{"compound": "tetragonal MnNi2Al5 intermetallic", "space_group": "I4/mmm", "method": "DFT-PBEsol", "conventional cell volume (Z = 2) [Å³]": 207.3}
{"compound": "monoclinic aluminum selenide", "space_group": "Cm", "method": "PET-MAD-S 1.6 (machine-learned potential)", "unit cell volume [Å³]": 252.9, "number of formula units Z": 2, "volume per atom [Å³]": 25.29}